First-principles data

Calculations on triclinic C13H22B2N2Zn [P-1, #2] with r2SCAN+rVV10 yield a K/μ of 2.77, a longitudinal elastic wave velocity (vl) of 3.49 km s⁻¹, a transverse wave speed cT of 1.72 km s⁻¹, a mean sound velocity vm of 1.93 km s⁻¹, a T_Debye of 280 K and a theoretical minimum κL of 0.91 W/m-K.

With DFT-r2SCAN, we obtain for YSc2S4 [Cmcm] (remark: metallic, and in good metals electrons carry most of the heat) a K/μ of 1.86, a longitudinal elastic wave velocity (vl) of 6.51 km s⁻¹, a transverse wave speed cT of 3.64 km s⁻¹, a mean sound velocity vm of 4.06 km s⁻¹, a T_Debye of 443 K and a theoretical minimum κL of 1.0 W/m-K.

With DFT-r2SCAN, we obtain for orthorhombic dithulium trisulfide [Pnma, #62] a K/μ of 1.84, a longitudinal elastic wave velocity (vl) of 4.69 km s⁻¹, a transverse wave speed cT of 2.63 km s⁻¹, a mean sound velocity vm of 2.93 km s⁻¹, a T_Debye of 318 K and a theoretical minimum κL of 0.74 W/m-K.

Calculations on tetragonal Ag4SiTe5 [I4, #79] with r2SCAN+rVV10 (remark: metallic, and in good metals electrons carry most of the heat) yield a K/μ of 2.54, a longitudinal elastic wave velocity (vl) of 3.35 km s⁻¹, a transverse wave speed cT of 1.70 km s⁻¹, a mean sound velocity vm of 1.91 km s⁻¹, a T_Debye of 196 K and a theoretical minimum κL of 0.45 W/m-K.

Calculations on tetragonal In2MgSr3 [P4/mmm, #123] with DFT-r2SCAN (remark: metallic, and in good metals electrons carry most of the heat) yield a K/μ of 1.60, a longitudinal elastic wave velocity (vl) of 3.45 km s⁻¹, a transverse wave speed cT of 2.02 km s⁻¹, a mean sound velocity vm of 2.24 km s⁻¹, a T_Debye of 204 K and a theoretical minimum κL of 0.39 W/m-K.

Calculations on LaYCo2Sn2C [Cm] with DFT-r2SCAN (remark: metallic, and in good metals electrons carry most of the heat) yield a K/μ of 2.33, a longitudinal elastic wave velocity (vl) of 4.57 km s⁻¹, a transverse wave speed cT of 2.39 km s⁻¹, a mean sound velocity vm of 2.67 km s⁻¹, a T_Debye of 294 K and a theoretical minimum κL of 0.71 W/m-K.

Calculations on hexagonal BCo4Sm [P6/mmm, #191] with DFT-r2SCAN (remark: metallic, and in good metals electrons carry most of the heat) yield a K/μ of 2.17, a longitudinal elastic wave velocity (vl) of 5.46 km s⁻¹, a transverse wave speed cT of 2.92 km s⁻¹, a mean sound velocity vm of 3.26 km s⁻¹, a T_Debye of 418 K and a theoretical minimum κL of 1.2 W/m-K.

Calculations on orthorhombic AgGe2Te3 [Immm, #71] with r2SCAN+rVV10 (remark: metallic, and in good metals electrons carry most of the heat) yield a K/μ of 2.24, a longitudinal elastic wave velocity (vl) of 3.72 km s⁻¹, a transverse wave speed cT of 1.97 km s⁻¹, a mean sound velocity vm of 2.20 km s⁻¹, a T_Debye of 224 K and a theoretical minimum κL of 0.50 W/m-K.